1. Zr6AlGa2C3 (C2/m): AM05 (remark: doubtful: it includes the strain energy of another functional's geometry) excess enthalpy over a mechanical mixture of R-3m Zr2GaC and R-3m Zr2AlC 3.979 meV per atom